Formula, Symmetry, System, Method, Result
MoRuP (001), No. 62, "Mo-terminated, with P beneath", r²SCAN, local moment on the molybdenum atoms nearest the surface 0.24 μB
C15 NpRu₂ (100), -, "terminated by a half layer of Np, with 2 Ru beneath", r²SCAN, local moment on the neptunium atoms nearest the surface 2.07 μB; local moment on the ruthenium atoms nearest the surface 0.51 μB
Sc₃FeC₄ (101), No. 71, "terminated by a half layer of Sc, with Sc and 2 C beneath", r²SCAN, local moment on the iron atoms nearest the surface 2.19 μB
GdFe₂Si₂ (101), No. 139, "terminated by a half layer of Gd, with Fe beneath", r²SCAN, local moment on the gadolinium atoms nearest the surface 7.08 μB